At the PBEsol level, Zr₂PdN in Cmcm shows a net magnetic moment of 0.00 μB per formula unit.
At the r2SCAN+rVV10 level, KCrP₂Se₂S₅ in C2 shows a net magnetic moment of 0.00 μB per formula unit.